DFT results

CdZn4Sc6Si (space group #65) was studied in r²SCAN, where its volume of the unit cell equals 451.7 Å³ and its number of atoms in the cell equals 24.